| Formula | Symmetry | Case | Functional | Result |
|---|---|---|---|---|
| monoclinic SrCaTi2Ge2O10 | P2_1, monoclinic | at T = 300 K | r2SCAN | median mean free path of heat carriers 16 nm; median group velocity of heat-carrying phonons 3.1 km s⁻¹; median heat-carrier lifetime 4.6 ps |
| orthorhombic ThSe2 | Pnma, orthorhombic | at T = 300 K | r2SCAN+rVV10 | median mean free path of heat carriers 17 nm; median group velocity of heat-carrying phonons 1.8 km s⁻¹; median heat-carrier lifetime 8.8 ps |
| orthorhombic CuP4Se4I | Cmce, orthorhombic | at T = 300 K | r2SCAN+rVV10 | median mean free path of heat carriers 11 nm; median group velocity of heat-carrying phonons 1.3 km s⁻¹; median heat-carrier lifetime 9.5 ps |
| orthorhombic MgMn2V2O8 | Amm2, orthorhombic | at T = 300 K | r2SCAN+U | median mean free path of heat carriers 14 nm; median group velocity of heat-carrying phonons 2.9 km s⁻¹; median heat-carrier lifetime 4.2 ps |
| orthorhombic SiSe2 | Ibam, orthorhombic | at T = 300 K | r2SCAN+rVV10 | median mean free path of heat carriers 20 nm; median group velocity of heat-carrying phonons 3.5 km s⁻¹; median heat-carrier lifetime 6.1 ps |
| tetragonal CaLa2Te4 | I-42d, tetragonal | at T = 600 K | r2SCAN+rVV10 | median mean free path of heat carriers 4.7 nm; median group velocity of heat-carrying phonons 1.8 km s⁻¹; median heat-carrier lifetime 2.4 ps |
| Ruddlesden–Popper antiperovskite Li7O2Br3 | - | at T = 300 K | r2SCAN | median mean free path of heat carriers 8.4 nm; median group velocity of heat-carrying phonons 2.7 km s⁻¹; median heat-carrier lifetime 3.3 ps |
| triclinic ZnFeP2O7 | P-1, triclinic | at T = 600 K | r2SCAN+U | median mean free path of heat carriers 2.9 nm; median group velocity of heat-carrying phonons 2.8 km s⁻¹; median heat-carrier lifetime 1.1 ps |
| monoclinic DyTaO4 | P2/c, monoclinic | at T = 300 K | r2SCAN | median mean free path of heat carriers 30 nm; median group velocity of heat-carrying phonons 2.7 km s⁻¹; median heat-carrier lifetime 10 ps |
| trigonal Cu2Al3 | P-3m1, trigonal | at T = 300 K | r2SCAN | median mean free path of heat carriers 26 nm; median group velocity of heat-carrying phonons 3.5 km s⁻¹; median heat-carrier lifetime 6.7 ps |
| MgZnS2 | P-4m2 | at 300 K | r2SCAN | median mean free path of heat carriers 98 nm; median group velocity of heat-carrying phonons 2.9 km s⁻¹; median heat-carrier lifetime 30 ps |
| hexagonal NiO2 | P6_3mc, hexagonal | at T = 300 K | r2SCAN+U+rVV10 | median mean free path of heat carriers 220 nm; median group velocity of heat-carrying phonons 5.2 km s⁻¹; median heat-carrier lifetime 26 ps |
| trigonal Mg2ZnO3 | P-3m1, trigonal | at T = 600 K | r2SCAN | median mean free path of heat carriers 4.1 nm; median group velocity of heat-carrying phonons 4.1 km s⁻¹; median heat-carrier lifetime 1.0 ps |
| BaLa2O4 | Fd-3m | at 300 K | r2SCAN | median mean free path of heat carriers 100 nm; median group velocity of heat-carrying phonons 2.2 km s⁻¹; median heat-carrier lifetime 32 ps |
| α-PbO2-type MgF2 | - | at T = 600 K | r2SCAN | median mean free path of heat carriers 7.3 nm; median group velocity of heat-carrying phonons 3.4 km s⁻¹; median heat-carrier lifetime 2.1 ps |
| monoclinic W6PCl17 | C2, monoclinic | at T = 300 K | r2SCAN+U+rVV10 | median mean free path of heat carriers 28 nm; median group velocity of heat-carrying phonons 1.3 km s⁻¹; median heat-carrier lifetime 19 ps |
| monoclinic Ni3Sn4 | C2/m, monoclinic | at T = 600 K | r2SCAN | median mean free path of heat carriers 13 nm; median group velocity of heat-carrying phonons 2.3 km s⁻¹; median heat-carrier lifetime 4.9 ps |
| orthorhombic BaMgTe2O7 | Ama2, orthorhombic | at T = 600 K | r2SCAN | median mean free path of heat carriers 12 nm; median group velocity of heat-carrying phonons 2.6 km s⁻¹; median heat-carrier lifetime 4.3 ps |
| L12 PdCu3 | - | at T = 300 K | r2SCAN | median mean free path of heat carriers 7.6 nm; median group velocity of heat-carrying phonons 2.4 km s⁻¹; median heat-carrier lifetime 3.2 ps |
| cubic CsMn(CN)3 | Fm-3m, cubic | at T = 600 K | r2SCAN | median mean free path of heat carriers 3.2 nm; median group velocity of heat-carrying phonons 3.8 km s⁻¹ |
| Al2GeO4F2 | Pnma | at 300 K | r2SCAN | median mean free path of heat carriers 90 nm; median group velocity of heat-carrying phonons 4.4 km s⁻¹; median heat-carrier lifetime 19 ps |
| Zr2Al4C5 | R-3m | at 600 K | r2SCAN | median mean free path of heat carriers 12 nm; median group velocity of heat-carrying phonons 3.9 km s⁻¹; median heat-carrier lifetime 3.8 ps |
| tetragonal Zr2Pd2InSb | I-42d, tetragonal | at T = 300 K | r2SCAN | median mean free path of heat carriers 72 nm; median group velocity of heat-carrying phonons 2.5 km s⁻¹; median heat-carrier lifetime 22 ps |
| orthorhombic Y5Mo2O12 | Pmn2_1, orthorhombic | at T = 600 K | r2SCAN+U | median mean free path of heat carriers 23 nm; median group velocity of heat-carrying phonons 3.5 km s⁻¹; median heat-carrier lifetime 6.0 ps |